DFT results

[PET-OMat-S (machine-learned potential)] TiSi in Cmmm: unit cell volume = 58.46 Å³, number of atoms in the cell = 4
[PBEsol] ZrTi2N3 in P-3m1: cell volume (6 atoms) = 60.86 Å³, volume per atom = 10.14 Å³
[r2SCAN+rVV10] NaTlF4 in P4/mmm: volume of the unit cell (6 atoms) = 76.20 Å³
[r2SCAN] WCo7 in Fm-3m: unit cell volume = 356.4 Å³, number of atoms in the cell = 32, volume per atom = 11.14 Å³
[EAM (force field)] Ag3Cu2 in P-3m1: cell volume V (Z = 1) = 84.12 Å³, volume per atom = 16.82 Å³
[WC] Mg2WMo in P4mm: volume of the conventional unit cell (4 atoms) = 72.35 Å³
[r2SCANh] antifluorite Li2Se in Fm-3m: unit-cell volume (12 atoms) = 214.3 Å³
[r2SCAN] NaPt2As2 in P21/m: conventional cell volume (Z = 2) = 192.0 Å³